Computed values

Task: estimate the r2SCAN result for orthorhombic La-Pd compound LaPd (Cmcm, #63).
Answer: CIELAB lightness 75, CIE 1976 a* coordinate -2, b* 9 and CIELAB chroma C* 9

Task: estimate the r2SCAN result for tetragonal Zr-Ni-Ga compound ZrNi2Ga2 (P4/nmm, #129).
Answer: CIELAB lightness 74, CIE 1976 a* coordinate 3, b* 7 and CIELAB chroma C* 7

Task: estimate the r2SCAN result for orthorhombic Sr-In compound SrIn4 (Cmcm, #63).
Answer: CIELAB lightness 89, CIE 1976 a* coordinate 0.00, b* 0.00 and CIELAB chroma C* 0.00

Q: What does r2SCAN give for tetragonal Y2Rh5Ge2Bi (P4/mbm, #127)?
A: The CIELAB lightness is 75, the CIE 1976 a* coordinate is -2, the b* is 3 and the CIELAB chroma C* is 3.

Q: What does r2SCAN give for tetragonal Ni-Rh-Ga compound NiRh3Ga2 (P4/mmm, #123)?
A: The CIELAB lightness is 82, the CIE 1976 a* coordinate is 0.00, the b* is 2 and the CIELAB chroma C* is 2.

Task: estimate the r2SCAN result for cubic Ba-Sr-Pt compound BaSrPt4 (F-43m, #216).
Answer: CIELAB lightness 84, CIE 1976 a* coordinate -7, b* 17 and CIELAB chroma C* 18

Task: estimate the r2SCAN+U result for cubic barium lanthanum manganese oxide BaLa3Mn4O12 (Im-3m, #229).
Answer: CIELAB lightness 46, CIE 1976 a* coordinate 13, b* 28 and CIELAB chroma C* 31

Q: What does r2SCAN give for orthorhombic Ca-Mg-Al compound Ca6Mg5Al (Immm, #71)?
A: The CIELAB lightness is 82, the CIE 1976 a* coordinate is -3, the b* is 2 and the CIELAB chroma C* is 4.

Task: estimate the r2SCAN result for NdGeSi (Imma).
Answer: CIELAB lightness 81, CIE 1976 a* coordinate 1, b* 4 and CIELAB chroma C* 4

Q: What does r2SCAN give for rhombohedral magnesium rhodium germanide Mg2Rh3Ge2 (R3m, #160)?
A: The CIELAB lightness is 79, the CIE 1976 a* coordinate is 0.00, the b* is 10 and the CIELAB chroma C* is 10.

Task: estimate the r2SCAN result for CuAu5Al4 (Immm).
Answer: CIELAB lightness 85, CIE 1976 a* coordinate -1, b* 2 and CIELAB chroma C* 2

Task: estimate the r2SCAN+rVV10 result for monoclinic Sr6PS2Br3 (C2/m, #12).
Answer: CIELAB lightness 26, CIE 1976 a* coordinate -2, b* -22 and CIELAB chroma C* 22

Task: estimate the r2SCAN result for orthorhombic Y-Mg-In-Ga compound YMgInGa (Pmmm, #47).
Answer: CIELAB lightness 86, CIE 1976 a* coordinate -1, b* 2 and CIELAB chroma C* 2

Q: What does r2SCAN give for tetragonal yttrium palladium silicide YPd4Si2 (P42/mnm, #136)?
A: The CIELAB lightness is 79, the CIE 1976 a* coordinate is 3, the b* is 6 and the CIELAB chroma C* is 7.

Task: estimate the r2SCAN result for A15 V3Sb (Pm-3n, #223).
Answer: CIELAB lightness 83, CIE 1976 a* coordinate 1, b* 0.00 and CIELAB chroma C* 1

Q: What does r2SCAN give for Zr5S8 (C2/m)?
A: The CIELAB lightness is 51, the CIE 1976 a* coordinate is 3, the b* is -16 and the CIELAB chroma C* is 16.

Q: What does r2SCAN give for La3Pt4Au2 (C2/m)?
A: The CIELAB lightness is 75, the CIE 1976 a* coordinate is -1, the b* is 0.00 and the CIELAB chroma C* is 1.

Task: estimate the r2SCAN result for rhombohedral Zr2CO (R-3m, #166).
Answer: CIELAB lightness 84, CIE 1976 a* coordinate -3, b* 19 and CIELAB chroma C* 19

Q: What does r2SCAN give for orthorhombic Mg-Zr-In compound Mg3Zr2In3 (Pmmm, #47)?
A: The CIELAB lightness is 78, the CIE 1976 a* coordinate is 0.00, the b* is 5 and the CIELAB chroma C* is 5.

Q: What does r2SCAN+rVV10 give for rhombohedral La8As3Se5 (R-3m, #166)?
A: The CIELAB lightness is 51, the CIE 1976 a* coordinate is -11, the b* is -9 and the CIELAB chroma C* is 15.

Task: estimate the r2SCAN+rVV10 result for monoclinic La6As2TeS3 (C2/m, #12).
Answer: CIELAB lightness 51, CIE 1976 a* coordinate -11, b* -11 and CIELAB chroma C* 15

Task: estimate the r2SCAN result for orthorhombic lanthanum yttrium nickel silicide LaYNi2Si4 (Amm2, #38).
Answer: CIELAB lightness 75, CIE 1976 a* coordinate 1, b* 2 and CIELAB chroma C* 3

Q: What does r2SCAN give for tetragonal Sc5Sb4As (I4/mmm, #139)?
A: The CIELAB lightness is 72, the CIE 1976 a* coordinate is 1, the b* is 0.00 and the CIELAB chroma C* is 1.

Q: What does r2SCAN give for Ta3Nb2Mo2 (R-3m)?
A: The CIELAB lightness is 80, the CIE 1976 a* coordinate is 1, the b* is 1 and the CIELAB chroma C* is 1.

Task: estimate the r2SCAN result for Sc5Al (P4/mmm).
Answer: CIELAB lightness 75, CIE 1976 a* coordinate 2, b* 0.00 and CIELAB chroma C* 2

Q: What does r2SCAN give for tetragonal Sc-Ag-Zn compound Sc2AgZn2 (P4/mbm, #127)?
A: The CIELAB lightness is 76, the CIE 1976 a* coordinate is 5, the b* is -8 and the CIELAB chroma C* is 10.

Task: estimate the r2SCAN result for hexagonal zirconium gallium silicide Zr5GaSi3 (P63/mcm, #193).
Answer: CIELAB lightness 76, CIE 1976 a* coordinate -2, b* 4 and CIELAB chroma C* 4

Task: estimate the r2SCAN result for tetragonal Sr-Ag-In-Sn compound SrAgInSn2 (I-4m2, #119).
Answer: CIELAB lightness 81, CIE 1976 a* coordinate -1, b* 4 and CIELAB chroma C* 4

Task: estimate the r2SCAN result for tetragonal palladium tin silicide Pd12Sn3Si (P4/mmm, #123).
Answer: CIELAB lightness 86, CIE 1976 a* coordinate -1, b* 4 and CIELAB chroma C* 4

Q: What does r2SCAN give for NbPd6Au2 (P42/mnm)?
A: The CIELAB lightness is 84, the CIE 1976 a* coordinate is -1, the b* is -1 and the CIELAB chroma C* is 1.

Q: What does r2SCAN give for orthorhombic Cu-Ag compound Cu3Ag (Imma, #74)?
A: The CIELAB lightness is 86, the CIE 1976 a* coordinate is 2, the b* is 9 and the CIELAB chroma C* is 9.

Q: What does r2SCAN give for tetragonal strontium silver zinc germanide SrAgZnGe2 (I-4m2, #119)?
A: The CIELAB lightness is 73, the CIE 1976 a* coordinate is 2, the b* is -4 and the CIELAB chroma C* is 5.